compound & space group & theory & result \\
\hline
zinc orthoarsenite & P2$_1$/c, #14 & r2SCAN & rms displacement u$_{rms}$ of Zn along [100] at T = 298 K 0.118 Å; root mean square displacement (RMSD) of Zn along the crystallographic b axis at 298 K 0.102 Å; √⟨u_c²⟩ of Zn at 298 K 0.112 Å; rms displacement u$_{rms}$ of As along [100] at T = 298 K 0.105 Å; root mean square displacement (RMSD) of As along the crystallographic b axis at 298 K 0.101 Å; √⟨u_c²⟩ of As at 298 K 0.103 Å \\
La$_3$O$_{10}$Os$_2$ & C2/m, #12 & r2SCAN & rms displacement u$_{rms}$ of La along [100] at T = 298 K 0.081 Å; root mean square displacement (RMSD) of La along the crystallographic b axis at 298 K 0.070 Å; √⟨u_c²⟩ of La at 298 K 0.081 Å; rms displacement u$_{rms}$ of Os along [100] at T = 298 K 0.058 Å; root mean square displacement (RMSD) of Os along the crystallographic b axis at 298 K 0.056 Å; √⟨u_c²⟩ of Os at 298 K 0.063 Å \\
K3Ho(PO4)2 & P21/m & r2SCAN & rms displacement u$_{rms}$ of K along [100] at T = 298 K 0.109 Å; root mean square displacement (RMSD) of K along the crystallographic b axis at 298 K 0.122 Å; √⟨u_c²⟩ of K at 298 K 0.106 Å; rms displacement u$_{rms}$ of Ho along [100] at T = 298 K 0.078 Å; root mean square displacement (RMSD) of Ho along the crystallographic b axis at 298 K 0.075 Å; √⟨u_c²⟩ of Ho at 298 K 0.074 Å \\
yttrium nickel borocarbide & I4/mmm, #139 & r2SCAN & √⟨u_c²⟩ of C at 298 K 0.077 Å; root mean square atomic displacement (C, ⊥ c, 298 K) 0.072 Å \\
FNa$_3$O$_9$Si$_3$Sn & C2/m, #12 & r2SCAN & rms displacement u$_{rms}$ of Si along [100] at T = 298 K 0.072 Å; root mean square displacement (RMSD) of Si along the crystallographic b axis at 298 K 0.077 Å; √⟨u_c²⟩ of Si at 298 K 0.079 Å; rms displacement u$_{rms}$ of O along [100] at T = 298 K 0.101 Å; root mean square displacement (RMSD) of O along the crystallographic b axis at 298 K 0.105 Å; √⟨u_c²⟩ of O at 298 K 0.103 Å \\
AgGaSe$_4$Sn & I$\bar{4}$, #82 & r²SCAN+rVV10 & √⟨u_c²⟩ of Se at 298 K 0.124 Å; root mean square atomic displacement (Se, ⊥ c, 298 K) 0.123 Å \\
tavorite-type lithium vanadium fluorophosphate & - & r²SCAN+U & rms displacement u$_{rms}$ of F along [100] at T = 298 K 0.092 Å; root mean square displacement (RMSD) of F along the crystallographic b axis at 298 K 0.092 Å; √⟨u_c²⟩ of F at 298 K 0.074 Å \\
RhSnTi & Cm, #8 & r2SCAN & rms displacement u$_{rms}$ of Sn along [100] at T = 298 K 0.073 Å; root mean square displacement (RMSD) of Sn along the crystallographic b axis at 298 K 0.068 Å; √⟨u_c²⟩ of Sn at 298 K 0.078 Å \\